Calculated properties

Calculations on I4/mcm Zr2Si(211) on Fd-3m LaMg2(111) with r2SCAN+rVV10 yield an interface separation energy of 2.29 J/m^2, a smallest cross-interface atomic separation of 2.63 Å and a work function difference (Zr₂Si minus LaMg₂) of 0.942 eV.
With r2SCAN+rVV10, we obtain for a P6₃mc PbI₂ (0001) [4H polytype]/Fdd2 Ba₃P₄ (010) junction an interface separation energy of 0.477 J/m^2, a smallest cross-interface atomic separation of 2.67 Å and an interfacial dipole shift of 1.38 eV.
Calculations on a P4₂/mnm GeO₂ (101)/C2/c PrNbO₄ (110) junction with r2SCAN+rVV10 yield an interface separation energy of 1.17 J/m^2, a smallest cross-interface atomic separation of 1.85 Å and an interfacial dipole shift of 2.61 eV.
With r2SCAN+rVV10, we obtain for a Pm3̄m NiAl (110)/I4/m Hf₅Te₄ (110) junction an interface separation energy of 1.38 J/m^2, a smallest cross-interface atomic separation of 2.67 Å and a work function difference (NiAl minus Hf₅Te₄) of 1.39 eV.
With r2SCAN+rVV10, we obtain for a Pm3̄m PbTiO₃ (100)/I4̄2m Cu₂WS₄ (001) junction an interface separation energy of 0.46 J/m^2, a smallest cross-interface atomic separation of 2.85 Å and an interfacial dipole shift of 0.82 eV.
With r2SCAN+rVV10, we obtain for an I4₁/amd Sn (110)/I4/mcm Mo₂B (211) junction an interface separation energy of 2.76 J/m^2, a smallest cross-interface atomic separation of 2.32 Å and a work function difference (Sn minus Mo₂B) of -0.20 eV.
With r2SCAN+rVV10, we obtain for P63/mmc Ru(10-11) on I41/amd ScPO4(110) (remark: this method failed a lab check: work of separation) an interface separation energy of 1.09 J/m^2.
With r2SCAN+rVV10, we obtain for Rh(001) on Li2O(111) (antifluorite structure) (remark: this method failed a lab check: a work of adhesion's change between two substrates) a work of interfacial separation per unit area of 1.06 J/m^2, a W_ad (capped at 2γ_metal) of 1.06 J/m^2 and a wetting angle of 131 degrees.
With r2SCAN+rVV10, we obtain for a C2/m TaSb₂ (001)/P6₃mc AlN (101̄0) junction, lattice match 2 (remark: this method failed a lab check: work of separation) an interface separation energy of 2.78 J/m^2.
Calculations on a P6₃/mmc Tc (101̄1)/Pbca HfO₂ (010) junction with r2SCAN+rVV10 (remark: this method failed a lab check: work of separation) yield an interface separation energy of 2.28 J/m^2.
Calculations on a Pnna BiNbO₄ (010)/Pnma NdBO₃ (011) junction with r2SCAN+rVV10 yield an interface separation energy of 1.72 J/m^2, a smallest cross-interface atomic separation of 2.39 Å and an interfacial dipole shift of 0.62 eV.
With r2SCAN+rVV10, we obtain for a C2/c Pd₅B₂ (201)/Fm3̄m TaN (100) junction an interface separation energy of 2.52 J/m^2, a smallest cross-interface atomic separation of 2.32 Å and a work function difference (Pd₅B₂ minus TaN) of 1.75 eV.
Calculations on a P6/mmm SrPd₅ (101̄0)/Im3̄m W (110) junction with r2SCAN+rVV10 yield an interface separation energy of 4.54 J/m^2, a smallest cross-interface atomic separation of 2.55 Å and a work function difference (SrPd₅ minus W) of 0.388 eV.
Calculations on a C2/m Nb₆C₅ (110)/P6₃/mcm Y₅Ge₃ (0001) junction with r2SCAN+rVV10 yield an interface separation energy of 3.38 J/m^2, a smallest cross-interface atomic separation of 2.39 Å and a work function difference (Nb₆C₅ minus Y₅Ge₃) of 0.95 eV.
Calculations on the Sn (100)–HfO₂ (101) (tetragonal zirconia structure) interface with r2SCAN+rVV10 (remark: this method failed a lab check: a work of adhesion's change between two substrates) yield a work of interfacial separation per unit area of 0.53 J/m^2, a W_ad (capped at 2γ_metal) of 0.53 J/m^2 and a wetting angle of 96 degrees.
Calculations on a Fm3̄m PbTe (100)/Fd3̄m Ge (100) junction with r2SCAN+rVV10 yield an interface separation energy of 0.859 J/m^2 and a smallest cross-interface atomic separation of 2.67 Å.